Simulation summary

Task: estimate the PBEsol result for a sheet of ZrSSe (on the lattice of SnSSe).
Answer: calculated electronic band gap 0.69 eV

Q: What does r2SCAN+U fit to orders, mean field give for KPdCrF6 [P-31c]?
A: The MFA Curie temperature from a fit to different magnetic orderings is 32 K.

Q: What does r²SCAN give for BiI2Br [Imm2]?
A: The volume is 43.3 Å3/atom.

Q: What does r2SCAN+U give for Rb2CuCrCl6 [P-3m1]?
A: The formation energy per atom is -1.61 eV/atom.

Task: estimate the HSE06 result for tetragonal Ruddlesden-Popper Sr3Hf2O7.
Answer: volume 14.7 Å3/atom

Q: What does r2SCAN+rVV10 give for PbFCl-type CaBrF?
A: The formation energy per atom is -3.33 eV/atom.

Q: What does HSE06+D3 give for Mg2P2Se6 [R-3]?
A: The calculated electronic band gap is 3.00 eV.

Q: What does r²SCAN give for CuZnMnO4 [Imma]?
A: The calculated density is 5.75 g/cm3 and the atomisation energy per atom is 4.42 eV/atom.

Task: estimate the PBEsol result for TaNb2N3 [P-6m2] (remark: doubtful).
Answer: electronic DOS in a window of about ±0.2 eV centered on the Fermi energy 0.092 states/eV per atom

Q: What does PBEsol give for MgZnO2 [P-6m2] (ε_[1-100] = +1%, uniaxial)?
A: The volume is 11.2 Å3/atom.

Q: What does r²SCAN give for Ba3Sr2Ge3 [Fmm2]?
A: The root-mean-square Fermi speed ⟨v_F²⟩^(1/2) is 2.94 10⁵ m/s.

Task: estimate the HSE06@PBE result for a two-dimensional structure of PtS2 (+2.4% equibiaxial in-plane strain).
Answer: valence band maximum below the vacuum level 6.92 eV